Computed values

TaWMoAl (F-43m) was studied in EAM (force field), where its compression modulus equals 206 GPa.

Within PET-OMat, Reuss's bound at 300 K (on a structure that the potential relaxed and DFT didn't), LiHoThMg (F-43m) is found to have a MLIP-predicted bulk modulus (Reuss average) at 300 K of 39 GPa.

NdTl (Pm-3m) was studied in r²SCAN, where its formation energy per atom equals -0.51 eV atom⁻¹.

Hf<sub>2</sub>CO (R3m) (at the lattice parameters of Hf<sub>2</sub>CN) was studied in GGA-PBEsol (remark: doubtful), where its average band velocity magnitude at E<sub>F</sub> equals 3.785 10⁵ m/s.

ScNiZnAl (F-43m) was studied in phonons alone in PBEsol, at 300 K, where its electron mean free path λ (300 K) equals 6.1 nm.

Within LDA, sodium azide (NaN<sub>3</sub>) (R-3m) (uniaxial strain ε = +1% along [0001]) is found to have an electron effective mass m* of 1.36 m_0.

LiGaAl (P63/mmc) was studied in r²SCAN, where its formation energy per atom equals -0.17 eV atom⁻¹.

NaBa<sub>2</sub>TcH<sub>6</sub> (P-3m1) was studied in r²SCAN, where its net spin moment equals 0.00 μB/atom.

Ca<sub>2</sub>Pd<sub>3</sub>Ge<sub>4</sub> (Cmce) was studied in r²SCAN, where its volumetric mass density equals 6.94 g/cm3, its formation energy ΔE<sub>cp</sub> relative to the most competing phases equals 93 meV/atom, its atomization energy per atom equals 4.17 eV atom⁻¹ and its density of states at the Fermi level equals 0.45 per eV per atom.

niobium pentoxide (Nb<sub>2</sub>O<sub>5</sub>) (Pmmn) (NM calculation) was studied in r²SCAN+rVV10, where its volumetric mass density equals 4.53 g/cm3 and its atomization energy per atom equals 6.87 eV atom⁻¹. When Nb2O5 (phase not stated) is measured, the density is 4.47 g/cm³ and the cohesive energy is 6.79 eV per atom.

Within a symmetry test for polarity (on r²SCAN+rVV10's structure), NbS<sub>2</sub>BrCl (P-1) is found to have an ideal polarisation reversal field of 0.0 MV/cm.

Ni2AlGe (Fm-3m) was studied in GGA-PBE, where its volumetric mass density equals 7.28 g/cm3, its formation energy ΔE<sub>cp</sub> relative to the most competing phases equals 111 meV/atom, its atomization energy per atom equals 4.54 eV atom⁻¹ and its density of states at the Fermi level equals 0.35 per eV per atom.

iron(II,III) oxide (Fe<sub>3</sub>O<sub>4</sub>) (I4<sub>1</sub>/amd) was studied in r²SCAN+U, where its theoretical smallest direct gap equals 1.52 eV.

WMoCSi (P3m1) was studied in GGA-PBEsol, where its c<sub>13</sub> equals 195.1 GPa, its c<sub>33</sub> equals 568.4 GPa, its c<sub>44</sub> equals 225.0 GPa, its direction-averaged Drude plasma frequency equals 3.984 eV, its basal-plane Drude plasma energy ħω_p equals 3.538 eV and its Drude plasma energy ħω_p along the c axis equals 4.752 eV.

Within r²SCAN+D3, Cd(OH)<sub>2</sub>·H<sub>2</sub>O (Cmc2<sub>1</sub>) is found to have a net spin moment of 0.00 μB/atom.

Within GGA-PBEsol, niobium diantimonide (NbSb<sub>2</sub>) (C2/m) is found to have a Debye temperature from elastic constants of 353.4 K.

Within r²SCAN, from the optical spectrum, Pt<sub>5</sub>TlAs (P4/mmm) is found to have a conduction-electron plasma energy of 2.99 eV.

Within r²SCAN, β-lithium aluminum hydride is found to have a position of the strongest Raman peak between 1500 and 3000 cm⁻¹ of 1777 cm⁻¹, a scattering efficiency S of the strongest band at Raman shifts from 1500 to 3000 cm⁻¹ of 1540.1 10⁻⁹ per cm and steradian, a differential Raman cross-section per unit volume summed over all non-LO lines between 1500 and 3000 cm⁻¹ of 1881.0 10⁻⁹ per cm and steradian and a fraction of the full spectrum's integrated Raman intensity due to the strongest line from 1500 to 3000 cm⁻¹ of 62 %.

CoPtBe<sub>2</sub> (Fm-3m) was studied in r²SCAN, where its largest atom-resolved magnetic moment equals 1.00 μ_B, its μ<sub>0M</sub> equals 0.00 T, its Fermi-level spin polarization magnitude equals 0.0 % and its energy advantage of parallel spin alignment over the best alternative arrangement equals -45 meV per magnetic atom.

Within at 0 K, r²SCAN+rVV10, Sr2GeSe4 (Ama2) is found to have a maximum clamped Pockels coefficient r^S of 4.54 pm/V, a clamped (n³r)_max of 58.8 pm/V and a maximum clamped n³r/ε (ε along the applied field) of 5.36 pm/V.

Within RPBE, smithsonite (zinc carbonate) is found to have a lowest q = 0 optical phonon frequency ν<sub>opt</sub> (minus sign if imaginary) of 147.1 cm⁻¹.

zinc-blende beryllium sulfide (uniaxial strain ε = +0.8% along [111]) was studied in GGA-PBEsol, where its volume per atom equals 14.3 A^3/atom.

Within SCAN, C substituting for N in Ge3N4 (I-43d) (6.25% C) is found to have a total spin moment m<sub>s</sub> of the cell of 1 μ_B and a maximum local spin moment of 0.268 μ_B.

Within GGA-PBE, Li<sub>5</sub>CdGeBi (R3m) is found to have a theoretical bandgap energy of 0.00 eV.

ScCoC2 (P4/nmm) was studied in r²SCAN, where its v<sub>F</sub> (rms) equals 5.16 10⁵ m/s.

Sc2GaN3 (I4/mmm) was studied in PBEsol0, where its theoretical bandgap energy equals 2.14 eV.

GeC (R-3m) (-1.2% biaxial strain in the (0001) plane) was studied in MACE-MPA-0 (machine-learned potential), where its elastic strain energy equals 4.682 meV/atom and its average in-plane stress (tensile positive) equals -4.964 GPa.

Within r²SCAN, EuRhSi<sub>3</sub> (I4mm) is found to have a volume per atom of 17.4 A^3/atom.

Within r²SCAN, titanium orthosilicate (TiSiO<sub>4</sub>) (Cmmm) is found to have a directionally averaged hole effective mass (harmonic mean) of 1.760 m_0, a Hill-averaged shear modulus G<sub>H</sub> of 161.0 GPa, a polycrystalline Young's modulus (Hill) of 402.7 GPa, a Voigt-Reuss-Hill Poisson ratio ν<sub>VRH</sub> of 0.251 and a longitudinal wave speed c<sub>L</sub> in a polycrystal of 10.65 km/s.

double perovskite BiKCs<sub>2</sub>F<sub>6</sub> was studied in HSE (remark: without LO-TO splitting), where its maximum zone-center phonon frequency (no LO-TO splitting) equals 459 cm⁻¹.

CaPbSe<sub>2</sub> (P4/mmm) was studied in GGA-PBE, where its volume per atom equals 28.4 A^3/atom.

Within r²SCAN, Eu<sub>3</sub>Pt<sub>3</sub>SiP<sub>2</sub> (P-6m2) is found to have a theoretical bandgap energy of 0.00 eV.